{"formula": "CaLaFeSbO6", "sg": "P1", "xc": "r2SCAN+U", "unit cell volume [Å³]": 253.2, "number of atoms in the cell": 20}
{"formula": "Y2NiAuC", "sg": "No. 123", "xc": "r2SCAN+rVV10", "unit cell volume [Å³]": 90.37, "number of formula units Z": 1}
{"formula": "Cu2BeGeS4", "sg": "No. 121", "xc": "r2SCAN meta-GGA", "unit cell volume (Z = 2) [Å³]": 274.2, "volume per atom [Å³]": 17.14}
{"formula": "Rb2CuBr2Cl2", "sg": "Cmce", "xc": "r2SCAN+rVV10", "unit cell volume [Å³]": 823.5, "number of atoms in the cell": 28, "volume per atom [Å³]": 29.41}
{"formula": "Co2PtCu", "sg": "No. 47", "xc": "PET-OMat-S (machine-learned potential)", "unit cell volume (Z = 1) [Å³]": 49.89}
{"formula": "AgIr2F11", "sg": "No. 140", "xc": "r2SCAN meta-GGA", "unit cell volume (Z = 4) [Å³]": 842.8}
{"formula": "TlGaAlP3", "sg": "No. 44", "xc": "DFT (PBE)", "unit cell volume [Å³]": 277.6, "number of atoms in the cell": 12}
{"formula": "Cu", "sg": "Im-3m", "xc": "r2SCAN meta-GGA", "unit cell volume (2 atoms) [Å³]": 22.95}
{"formula": "ScBa2Cu3O7", "sg": "No. 47", "xc": "SevenNet-0 (machine-learned potential)", "unit cell volume (13 atoms) [Å³]": 172.7, "volume per atom [Å³]": 13.29}
{"formula": "Bi2SiTe5", "sg": "P-1", "xc": "r2SCAN+rVV10", "unit cell volume (32 atoms) [Å³]": 1095}
{"formula": "Rh10SnPb", "sg": "C2/m", "xc": "DFT (PBEsol)", "unit cell volume [Å³]": 351.2, "number of formula units Z": 2}
{"formula": "C7H3F2Sb", "sg": "No. 11", "xc": "rVV10", "unit cell volume [Å³]": 339.7, "number of atoms in the cell": 26}
{"formula": "Sc4BiSb3S4", "sg": "No. 107", "xc": "r2SCAN meta-GGA", "unit cell volume [Å³]": 553.6, "number of formula units Z": 2}
{"formula": "InAlNSb", "sg": "No. 156", "xc": "DFT (PBEsol)", "unit cell volume (4 atoms) [Å³]": 84.94, "volume per atom [Å³]": 21.23}
{"formula": "AuGaSe2", "sg": "Pna21", "xc": "r2SCAN meta-GGA", "unit cell volume [Å³]": 403.4, "number of formula units Z": 4}
{"formula": "InSbSe", "sg": "P3m1", "xc": "r2SCANh", "unit cell volume [Å³]": 200.0, "number of atoms in the cell": 6}
{"formula": "Th2IrGe2", "sg": "C2/m", "xc": "DFT (PBEsol)", "unit cell volume (20 atoms) [Å³]": 442.0}
{"formula": "BP (boron phosphide)", "sg": "No. 187", "xc": "r2SCAN+rVV10", "unit cell volume [Å³]": 65.27, "number of formula units Z": 2}
{"formula": "ScFe2Ga4", "sg": "No. 139", "xc": "MACE-MPA-0 (machine-learned potential)", "unit cell volume [Å³]": 205.9, "number of atoms in the cell": 14}
{"formula": "Ti4RuRh", "sg": "No. 123", "xc": "AM05", "unit cell volume (6 atoms) [Å³]": 89.35}
{"formula": "CrMoRu", "sg": "Imma", "xc": "MACE-MPA-0 (machine-learned potential)", "unit cell volume (Z = 4) [Å³]": 166.0}
{"formula": "Ti3AlB4", "sg": "No. 187", "xc": "r2SCAN+rVV10", "unit cell volume (8 atoms) [Å³]": 85.20}
{"formula": "GeSiC2", "sg": "No. 186", "xc": "DFT (PBEsol)", "unit cell volume [Å³]": 89.44, "number of formula units Z": 2}
{"formula": "Sr5Rh2", "sg": "No. 15", "xc": "r2SCAN meta-GGA", "unit cell volume [Å³]": 959.0, "number of atoms in the cell": 28}